Calculated properties

| Compound | Symmetry | System | Theory | Remark | Result | experiment |
|---|---|---|---|---|---|---|
| CaRhIrSi2 | I-4m2 | - | r²SCAN | - | calcium 3d density of states at the Fermi energy per eV per calcium atom 0.22; rhodium 4d density of states at the Fermi energy per eV per rhodium atom 0.21; iridium 5d density of states at the Fermi energy per eV per iridium atom 0.23; silicon 3p density of states at the Fermi energy per eV per silicon atom 0.19 | - |
| LaZn2PN4 | I-42m | CB electrons | r²SCAN+SOC | - | thermopower at 900 K for a doping level of 1e+18 cm⁻³ -502 μV/K; thermopower at 900 K for a doping level of 1e+19 cm⁻³ -307 μV/K; thermopower at 900 K for a doping level of 1e+20 cm⁻³ -135 μV/K | - |
| K2FeVS4 | Fddd | - | r²SCAN+rVV10 | - | volume per atom 24.4 A^3/atom | - |
| ZnSiAsP | Cc | As vacancy, in the growth that favours it most | r²SCAN with HSE06 band edges | - | formation energy at the VBM for charge state +1 1.90 eV; formation energy at the VBM for charge state 0 2.59 eV; formation energy at the VBM for charge state -1 3.77 eV | - |
| Zr2Fe3Ni | R-3m | - | r²SCAN | - | magnetic moment 0.00 μB per atom | - |
| P42/nmc Nb4O5(100) on Pm-3m LaAlO3(110) | - | - | r²SCAN+rVV10 with HSE06 band edges | this method failed a lab check: a barrier's change between two metals on one substrate | φ_Bn 1.18 eV; φ_Bp 3.68 eV | - |
| amorphous ZrO2–largely disordered Re3Pb interface, interfacial oxygen 2 nm⁻² | - | - | r²SCAN with HSE06 band edges | a learned potential made the glass; doubtful | φ_Bp 3.422 eV | - |
| SrVO2(SeO3)F | Pbca | Vac(O) defect, 8c (0.13, 0.61, 0.39) | r²SCAN with HSE06 band edges | further charges may be stable | (+2/+1) charge transition level above the VBM 2.11 eV; (+2/+1) charge transition level below the CBM 2.38 eV; (+1/0) charge transition level above the VBM 2.44 eV; (+1/0) charge transition level below the CBM 2.05 eV | - |
| RaPb4Se5 | Immm | - | r²SCAN+rVV10 | - | principal EFG component V_zz at the Ra site -21.6 ×10²¹ V/m²; EFG asymmetry parameter η at the Ra site 0.76 | - |
| M-niobia | I4/mmm | - | r²SCAN shifted to the HSE06 gap | - | refractive index n (λ → ∞) 2.15; optical permittivity ε_opt 4.64; index of refraction at 589 nm 2.23; optical anisotropy Δn in the long-wavelength limit 0.018; Δn at 589 nm 0.034; Abbe's number 21 | Nb2O5 (B, C2/c): refractive index = 2.64 (at 632.8 nm) |
| amorphous O66.67Hf33.33 | - | Ti(Hf) defect, avg. over sites | HSE | this method failed its lab check; a learned potential made the glass | effective on-site correlation energy U at charge -1 1.36 eV | - |
| Na3LaU2S6 | C2/m | - | r²SCAN | - | E_hull 6 meV atom⁻¹; cohesive energy E_c 4.86 eV atom⁻¹; density 4.93 g/cc; formation energy with SOC -1.859 eV atom⁻¹ | - |